DFT results

Q: What does r2SCAN+U give for MgMnTiO4 (space group P4322)?
A: The bulk modulus is 156 GPa.

Task: estimate the r²SCAN result for Ba4Pd3 (space group I-43d).
Answer: plasma frequency 1.91 eV, rms Fermi velocity 3.69 ×10⁵ m/s and resistivity times mean free path 54.6 ×10⁻¹⁶ Ω m²

Task: estimate the r2SCAN+rVV10 result for RbLi2AsSe4 (space group I-42m).
Answer: energy above hull 9 meV/atom, cohesive energy 3.13 eV/atom and density 3.86 g/cm³

Task: estimate the r2SCAN+rVV10 with HSE06 band edges result for P4/mmm TiAlN2(001) [rock salt (100)] on Fm-3m LiF(100) (remark: this method failed a lab check: a barrier's change between two metals on one substrate).
Answer: electron barrier 3.23 eV and hole barrier 8.61 eV

Q: What does N12 give for La3FeSn (space group P4mm)?
A: The lowest optical phonon at the zone centre (negative if imaginary) is 22.89 cm⁻¹.

Q: What does r²SCAN give for Tm2NpN4 (space group Pbam)?
A: The hole mass (along b) is 3.9 m_e and the hole mass (along a) is 4.3 m_e.

Q: What does r²SCAN give for La6YAl2 (space group C2/m)?
A: The magnetic moment is 0.00 μB/atom.

Task: estimate the r²SCAN result for HfAs2 (space group P4/nmm).
Answer: states at Fermi level with spin-orbit coupling 0.35 per eV per atom

Task: estimate the HSE06 result for interstitial Al in 2H-MoS2 (space group P63/mmc) (remark: further charges may be stable).
Answer: zero phonon line (electron capture at charge +2) 0.99 eV, relaxation energy (electron capture at charge +2) 0.03 eV, emission peak if radiative (electron capture at charge +2) 0.96 eV and emission width at 300 K (electron capture at charge +2) 0.09 eV

Task: estimate the r2SCAN+rVV10 result for Rb2AgU3Se8 (space group Cm).
Answer: sizes of spin moments (with spin-orbit coupling, U) 1.65 μB and net spin moment (with spin-orbit coupling) 4.70 μB per formula unit

Q: What does r2SCAN+rVV10 with HSE06 band edges give for P21/m HfSe3(101) on F-43m AlAs(100)?
A: The valence offset (film less substrate) is 0.577 eV and the conduction offset (film less substrate) is -0.577 eV.

Q: What does r2SCAN with HSE06 band edges give for O vacancy in Nd2Ti2O5S2 (space group I4/mmm) (site 8g at 0 0.5 0.1, in the growth that favours it most) (remark: further charges may be stable)?
A: The formation energy with Fermi level in mid gap is 0.10 eV.